Calculated properties

## K<sub>3</sub>(SeO<sub>4</sub>)F in I4/mcm, V<sub>F</sub>
DD-RSH-CAM results
remark: further charges may be stable
(+/0) defect level above the top of the valence band: 8.36 eV
(+/0) defect level below the bottom of the conduction band: 1.24 eV

## amorphous La2Hf2O7, C on O's site, mean over sites
r2SCAN meta-GGA results
remark: the same calculation in HSE06 failed its lab check; a learned potential made the glass
(+/2-) defect level above the top of the valence band: 2.64 eV

## amorphous GeO2, W on Ge's site, mean over sites
HSE06 hybrid DFT results
remark: this method failed its lab check; a learned potential made the glass
(2+/+) defect level above the top of the valence band: 2.83 eV
(2+/+) defect level below the bottom of the conduction band: 2.40 eV
(+/0) defect level above the top of the valence band: 3.25 eV
(+/0) defect level below the bottom of the conduction band: 1.98 eV
(0/-) defect level above the top of the valence band: 4.96 eV

## TaO(PO4) in Pnma, Ta vacancy
r2SCAN with HSE06 band edges results
remark: further charges may be stable; By its imaginary polar vibration the perfect crystal would distort at 0 K, and these numbers are for the undistorted form
(-/3-) defect level above the top of the valence band: 2.53 eV
(-/3-) defect level below the bottom of the conduction band: 2.03 eV
(3-/5-) defect level above the top of the valence band: 2.94 eV
(3-/5-) defect level below the bottom of the conduction band: 1.62 eV

## CsCdAsSe<sub>3</sub> in P2<sub>1</sub>/c, Li<sub>Cd</sub>
r2SCAN+rVV10 with HSE06 band edges results
remark: further charges may be stable
(0/-) defect level above the top of the valence band: 0.59 eV
(0/-) defect level below the bottom of the conduction band: 2.24 eV

## BaAl(BO3)F2 in P-62c, La on Ba's site
HSE06 hybrid DFT results
(+/-) defect level above the top of the valence band: 7.14 eV
(+/-) defect level below the bottom of the conduction band: 1.16 eV
(-/3-) defect level above the top of the valence band: 7.86 eV
(-/3-) defect level below the bottom of the conduction band: 0.44 eV

## ScIn(BO<sub>3</sub>)<sub>2</sub> in R-3, Mg<sub>Sc</sub>
DD-RSH-CAM results
remark: further charges may be stable
(0/-) defect level above the top of the valence band: 1.98 eV
(0/-) defect level below the bottom of the conduction band: 5.67 eV

## hafnon (hafnium(IV) silicate), Ti<sub>Hf</sub>–P<sub>Si</sub> center
r2SCAN meta-GGA results
remark: P_Si–Ti_Hf(-5) may not be converged
(3-/5-) defect level above the top of the valence band: 6.01 eV

## TiSi<sub>2</sub>O<sub>6</sub> in C2/c, F<sub>O</sub>, site 8f at 0.14 0.24 0.22
r2SCAN with HSE06 band edges results
remark: further charges may be stable
(+/0) defect level above the top of the valence band: 3.97 eV
(+/0) defect level below the bottom of the conduction band: 1.24 eV

## Ge3N4 in P31c, N vacancy, site 6c at 0.0 0.68 0.04
r2SCAN with HSE06 band edges results
remark: further charges may be stable
(+/0) defect level above the top of the valence band: 1.85 eV
(+/0) defect level below the bottom of the conduction band: 1.94 eV
(0/-) defect level above the top of the valence band: 2.39 eV
(0/-) defect level below the bottom of the conduction band: 1.40 eV
(-/2-) defect level above the top of the valence band: 3.76 eV
(-/2-) defect level below the bottom of the conduction band: 0.04 eV

## CaAgSbTe<sub>3</sub> in P2<sub>1</sub>/m, La<sub>Ca</sub>
r2SCAN+rVV10 with HSE06 band edges results
remark: further charges may be stable
(+/-) defect level above the top of the valence band: 1.19 eV
(+/-) defect level below the bottom of the conduction band: 0.03 eV

## HfTiO<sub>4</sub> (hafnium titanate) in P2/c, N<sub>O</sub>, site 4g at 0.25 0.44 0.99
HSE06 hybrid DFT results
remark: further charges may be stable
(3+/+) defect level above the top of the valence band: 1.95 eV
(3+/+) defect level below the bottom of the conduction band: 2.87 eV
(+/-) defect level above the top of the valence band: 2.00 eV
(+/-) defect level below the bottom of the conduction band: 2.83 eV

## spinel trisilicon tetranitride, V<sub>Si</sub>, site 16d at 0.5 0.5 0.5
HSE06 hybrid DFT results
(3-/4-) defect level above the top of the valence band: 2.64 eV
(3-/4-) defect level below the bottom of the conduction band: 2.11 eV

## zinc-blende InP in F-43m, Be on In's site next to O on P's site
r2SCAN meta-GGA results
(2+/0) defect level above the top of the valence band: -0.11 eV

## CsHoZnTe<sub>3</sub> in Cmcm, Zr<sub>Ho</sub>
r2SCAN+rVV10 with HSE06 band edges results
remark: 4f levels left out
(+/0) defect level above the top of the valence band: 1.16 eV
(+/0) defect level below the bottom of the conduction band: 0.91 eV
(0/-) defect level above the top of the valence band: 1.87 eV
(0/-) defect level below the bottom of the conduction band: 0.20 eV

## Bi<sub>6</sub>HfO<sub>8</sub>(PO<sub>4</sub>)<sub>2</sub> in C2, Hf<sub>Bi</sub>, site 4c at 0.17 0.5 0.68
r2SCAN with HSE06 band edges results
remark: further charges may be stable
(+/0) defect level above the top of the valence band: 3.76 eV
(+/0) defect level below the bottom of the conduction band: 0.35 eV

## 4H-SiC in P63mc, Sr on C's site, site 2a at 0 0 0.19
r2SCAN with HSE06 band edges results
remark: further charges may be stable
(+/-) defect level above the top of the valence band: 2.76 eV
(+/-) defect level below the bottom of the conduction band: 0.38 eV

## monoclinic hafnium(IV) oxide in P2<sub>1</sub>/c, N<sub>O</sub>, site 4e at 0.43 0.17 0.66
HSE06 hybrid DFT results
(3+/2+) defect level above the top of the valence band: 1.13 eV
(3+/2+) defect level below the bottom of the conduction band: 4.59 eV
(0/-) defect level above the top of the valence band: 2.13 eV
(0/-) defect level below the bottom of the conduction band: 3.59 eV

## KErO2 in R-3m, K on Er's site
r2SCAN with HSE06 band edges results
remark: further charges may be stable; 4f levels left out
(-/2-) defect level above the top of the valence band: 1.78 eV
(-/2-) defect level below the bottom of the conduction band: 3.86 eV

## columbite-type magnesium metavanadate, F<sub>O</sub>, site 8d at 0.1 0.4 0.05
r2SCAN with HSE06 band edges results
remark: further charges may be stable
(+/0) defect level above the top of the valence band: 2.51 eV
(+/0) defect level below the bottom of the conduction band: 1.05 eV

## BaS<sub>2</sub> (barium disulfide) in C2/c, V<sub>S</sub>
r2SCAN+rVV10 with HSE06 band edges results
(0/4-) defect level above the top of the valence band: 1.94 eV
(0/4-) defect level below the bottom of the conduction band: 0.77 eV

## SnTa<sub>2</sub>O<sub>6</sub> in C2/c, H<sub>i</sub>
r2SCAN with HSE06 band edges results
(+/-) defect level above the top of the valence band: 2.39 eV
(+/-) defect level below the bottom of the conduction band: 0.65 eV

## wurtzite-derived cadmium germanium nitride, H<sub>i</sub>
r2SCAN with HSE06 band edges results
(+/0) defect level above the top of the valence band: 2.25 eV
(+/0) defect level below the bottom of the conduction band: 0.02 eV

## Li4Ca2MgSi2N6 in C2/m, Mg vacancy
HSE06 hybrid DFT results
(2+/-) defect level above the top of the valence band: 0.34 eV
(2+/-) defect level below the bottom of the conduction band: 4.24 eV
(-/2-) defect level above the top of the valence band: 1.27 eV
(-/2-) defect level below the bottom of the conduction band: 3.32 eV

## cubic Y2O3 in Ia-3, F on O's site next to a vacancy of O
r2SCAN meta-GGA results
remark: at or just beyond a band edge in HSE06
(2-/3-) defect level above the top of the valence band: 4.96 eV

## GaAl<sub>2</sub>N<sub>3</sub> in Cc, V<sub>Al</sub>, site 4a at 0 0.25 0.5
HSE06 hybrid DFT results
(2-/3-) defect level above the top of the valence band: 3.10 eV
(2-/3-) defect level below the bottom of the conduction band: 1.46 eV

## orthorhombic YF3 in Pnma, Hf on Y's site
HSE06 hybrid DFT results
(+/0) defect level above the top of the valence band: 7.92 eV
(+/0) defect level below the bottom of the conduction band: 2.32 eV
(2-/3-) defect level above the top of the valence band: 9.92 eV
(2-/3-) defect level below the bottom of the conduction band: 0.33 eV

## SrAg<sub>2</sub>SiS<sub>4</sub> in I222, H<sub>i</sub>
r2SCAN with HSE06 band edges results
(+/-) defect level above the top of the valence band: 0.42 eV
(+/-) defect level below the bottom of the conduction band: 1.29 eV

## Ga<sub>7</sub>Se<sub>10</sub> in R32, F<sub>Se</sub>, site 9d at 0.59 0 0
HSE06 hybrid DFT results
remark: further charges may be stable
(+/-) defect level above the top of the valence band: 1.47 eV
(+/-) defect level below the bottom of the conduction band: 1.09 eV

## Ca<sub>2</sub>PdO<sub>4</sub> in Pbam, N<sub>O</sub>, site 4g at 0.21 0.05 0
r2SCAN with HSE06 band edges results
(0/-) defect level above the top of the valence band: 1.94 eV
(0/-) defect level below the bottom of the conduction band: 0.50 eV

## scheelite lutetium vanadate, Cl<sub>O</sub>
r2SCAN with HSE06 band edges results
remark: further charges may be stable
(+/0) defect level above the top of the valence band: 2.85 eV
(+/0) defect level below the bottom of the conduction band: 1.33 eV

## zinc-blende SiGe in F-43m, C on Si's site next to interstitial H, an ordered alloy
r2SCAN meta-GGA results
remark: C_Si–H_i(+1) can rearrange into a lower defect; C_Si–H_i can rearrange into a lower defect
(+/0) defect level above the top of the valence band: -0.04 eV